Calculated properties

CuSbF6 (#225) | hybrid DFT (HSE06) | total magnetic moment: 0.00 μB per formula unit
CeSn3 (Pm-3m) | vdW-DF-cx | total magnetic moment: 0.59 μB per formula unit
K3Zn2F7 (#139) | DFT (r2SCAN) | total magnetic moment: 0.00 μB per formula unit
WRuSi (#62) | DFT (r2SCAN) | total magnetic moment: 0.00 μB per formula unit